crystal  space group  system  functional  remark  result
Mg2InPN4  Pmn21  electrons  r²SCAN with spin–orbit coupling  -  maximum S²σ/τ at 300 K 2.3 ×10¹⁰ W/(m K² s); maximum S²σ/τ at 600 K 6.3 ×10¹⁰ W/(m K² s); maximum S²σ/τ at 900 K 11 ×10¹⁰ W/(m K² s)
amorphous As37Ga23S40  -  -  r²SCAN+rVV10  a learned potential made the glass; this method failed its lab check; its conductivities tend to be low  Allen–Feldman κ at 100 K 0.179 W/(m·K); Allen–Feldman κ at 150 K 0.199 W/(m·K); Allen–Feldman κ at 200 K 0.209 W/(m·K); Allen–Feldman κ at 250 K 0.214 W/(m·K); Allen–Feldman κ at 400 K 0.220 W/(m·K); Allen–Feldman κ at 500 K 0.222 W/(m·K)
WN(10$\bar{1}$0) [P$\bar{6}$m2] deposited on LaYO$_{3}$(100) [Pnma]  -  -  r²SCAN+rVV10  this method failed a lab check: work of separation  work of separation 1.81 J/m²
Bi2Ir  P21/c  -  r²SCAN+rVV10  -  elastic stiffness constant C$_{44}$ 53.7 GPa; elastic stiffness constant C$_{55}$ 48.8 GPa; elastic stiffness constant C$_{66}$ 74.5 GPa; elastic stiffness constant C$_{15}$ 4.7 GPa; elastic stiffness constant C$_{25}$ -16.3 GPa; elastic stiffness constant C$_{35}$ -19.2 GPa